Calculations on Cu4ZnSn in F-43m with r²SCAN, quasi-harmonic to first order, at constant pressure, with the electrons' part, if any yield a heat capacity at constant pressure at 300 K by r2SCAN of 152.4 J/(mol K).

Calculations on Zn3Ag6Cu2Si2 in I-43m with r²SCAN, quasi-harmonic to first order, at constant pressure, with the electrons' part, if any yield a heat capacity at constant pressure at 300 K by r2SCAN of 326 J/(mol K).

Calculations on Ta2Nb3V2B4C4 in Immm with r²SCAN, quasi-harmonic to first order, at constant pressure, with the electrons' part, if any yield a heat capacity at constant pressure at 300 K by r2SCAN of 266 J/(mol K).

With r²SCAN+rVV10, quasi-harmonic to first order, at constant pressure, with the electrons' part, if any, we obtain for beryllium selenate (BeSeO4) in I-4 a heat capacity at constant pressure at 300 K by r2SCAN of 95.4 J/(mol K).

With r²SCAN+rVV10, quasi-harmonic to first order, at constant pressure, with the electrons' part, if any, we obtain for Bi3Ba5 in P6_3/mcm a heat capacity at constant pressure at 300 K by r2SCAN of 203.2 J/(mol K).

Calculations on Mg2BaO3 in Immm with r²SCAN, quasi-harmonic to first order, at constant pressure, with the electrons' part, if any yield a heat capacity at constant pressure at 300 K by r2SCAN of 122.4 J/(mol K).

With r²SCAN, quasi-harmonic to first order, at constant pressure, with the electrons' part, if any, we obtain for Fe3MnTa2 in P6_3/mmc a heat capacity at constant pressure at 300 K by r2SCAN of 142.8 J/(mol K).

Calculations on In8NiMg2 in P4/mmm with r²SCAN, quasi-harmonic to first order, at constant pressure, with the electrons' part, if any yield a heat capacity at constant pressure at 300 K by r2SCAN of 288 J/(mol K).